First-principles data

Task: estimate the PBEsol+D3(BJ) result for tetragonal ordered In0.5Ga0.5N [P-4m2].
Answer: volume of the unit cell (4 atoms) 53.25 Å³

Q: What does r²SCAN+D3(BJ) give for trigonal In2CS [P3m1]?
A: The unit cell volume is 82.70 Å³ and the number of atoms in the cell is 4.